Calculated properties

r2SCAN meta-GGA predicts that Mg5Pd3 in P-62m has a d$_{NN}$(Mg–Pd) of 2.73 Å.

r2SCAN+U predicts that La$_{2}$MgCrO$_{6}$ in P$\bar{1}$, triclinic has a d$_{NN}$(Cr–O) of 1.89 Å, a d$_{NN}$(Mg–O) of 2.03 Å and a d$_{NN}$(La–O) of 2.41 Å.

r2SCAN meta-GGA gives CaPtAgAl$_{5}$ in Imm2, orthorhombic a d$_{NN}$(Pt–Al) of 2.43 Å, a d$_{NN}$(Ag–Al) of 2.50 Å and a d$_{NN}$(Ca–Ag) of 3.18 Å.

r2SCAN meta-GGA predicts that BaAg$_{2}$Ta$_{2}$O$_{7}$ in I4/mmm, tetragonal has a d$_{NN}$(Ta–O) of 1.89 Å, a d$_{NN}$(Ag–O) of 2.38 Å and a d$_{NN}$(Ba–O) of 2.81 Å.